First-principles data

crystal, space group, system, experiment, method, remark, result
α-SnO, P4/nmm, Na on Sn's site next to a vacancy of O, -, r²SCAN, at or just beyond a band edge in HSE06, (+/-) level relative to the valence band maximum 0.38 eV
L10 PtMn, -, uniaxial [001] strain of +1.6%, "unstrained PtMn (tetragonal, P4/mmm): ordered moment = 4.3 μB (for Mn, 290 K)", HSE, "doubtful: the run may have ended in a false, metastable or unconverged electronic or spin state", DOS near E_F (about ±0.4 eV) 0.257 states/eV per atom; max. Γ phonon freq. (computed cell) 226.3 1/cm; maximum spin magnetic moment on a single atom 4.416 Bohr magnetons
CuMnIn4S8, R3m, -, -, r²SCAN, -, √⟨u²⟩ per Cartesian component for Cu at 298 K 0.122 Å; √⟨u²⟩ per Cartesian component for Mn at 298 K 0.101 Å; √⟨u²⟩ per Cartesian component for In at 298 K 0.104 Å; √⟨u²⟩ per Cartesian component for S at 298 K 0.099 Å
Ga3Al2NSb4, R3m, -, -, PET-OMAD-S (machine-learned potential), -, frequency of the lowest Γ-point optical mode (negative values denote imaginary frequencies) -74.59 1/cm
Tl2YNpCl8, P2/m, -, -, r2SCAN+U, -, energy above hull (E_hull) 83 meV atom⁻¹; ρ 4.17 g/cc
Ba2YbSbO6, Fm-3m, temp. 300 K, -, r²SCAN, -, median mean free path (MFP) of heat-conducting phonons 16 nm; median heat-carrier speed 2.8 km/s; thermal-conductivity-weighted median phonon lifetime 7.5 ps
Ti4NbIn3, I4/mmm, -, -, r²SCAN, "metallic, and in good metals electrons carry most of the heat", bulk/shear modulus ratio 2.38; speed of sound (longitudinal) 5.08 km/s; transverse wave speed c_T 2.63 km/s; v_m 2.95 km/s; Debye temperature 332 K; minimum lattice thermal conductivity 0.83 W/m·K
"NiSi2 on Si(110), with segregated Ga", -, -, -, r2SCAN with HSE06 band edges, this method failed its lab check, n-type Schottky barrier height 0.53 eV; p-type Schottky barrier height 0.59 eV